Simulation summary

crystal & method & result \\
\hline
ML MoSe2 supported on NbN(100) & r2SCAN+rVV10 & monolayer–substrate separation 2.893 Å; contact work function 3.131 eV; vacuum level (VL) shift due to the added sheet 1.028 eV \\
Ni(001) bonded to MgAl2O4(001) & r2SCAN+rVV10 & equilibrium interfacial distance d0 2.15 Å \\
Au(111) bonded to AlN(10−10) & r2SCAN+rVV10 & equilibrium interfacial distance d0 2.18 Å \\
Al3Sc(111) bonded to ReB2(10−10) & r2SCAN+rVV10 & equilibrium interfacial distance d0 1.92 Å \\